{"compound": "Ir₃RuLa₂Si₄", "space_group": "P4̄m2", "method": "r²SCAN", "partial DOS of La 5d states at EF per eV and La atom": 0.43, "partial DOS of La 4f states at EF per eV and La atom": 0.063, "partial DOS of Ru 4d states at EF per eV and Ru atom": 0.38, "partial DOS of Ir 5d states at EF per eV and Ir atom": 0.18, "partial DOS of Si 3p states at EF per eV and Si atom": 0.14}